Simulation summary

r2SCAN meta-GGA run on Na1 O3 W1 in P-1 finished: net moment = 0.00 μB/formula unit
r2SCAN meta-GGA run on Gd1 Rh3 Si2 in P6/mmm finished: net moment per formula unit = 7.07 μB
r2SCAN+U run on C2 Cs1 Fe1 O6 in R-3 finished: magnetic moment = 0.00 μB per formula unit
DFT-LDA run on Fe7 Re4 Rh1 Si4 in P-43m (remark: another spin order may be lower) finished: net magnetic moment = 9.75 μB per formula unit